Computed values

[PBEsol] tetragonal Li4SeS in P4/mmm: cell volume V = 97.60 Å³, number of formula units Z = 1